Calculated properties

With r2SCAN+rVV10 with HSE06 band edges, we obtain for alumina(01-12) (R-3c) with a Ba₂ZrS₄(001) (I4/mmm) overlayer a valence offset (film less substrate) of 2.21 eV and a conduction offset (film less substrate) of -4.63 eV.